According to HSE, Mg5STe3Se (Cm) has a mean nearest-neighbour (NN) distance of selenium for a coordination number of 4 of 2.595 angstrom and a mean nearest-neighbour (NN) distance of tellurium for a coordination number of 4 of 2.776 angstrom.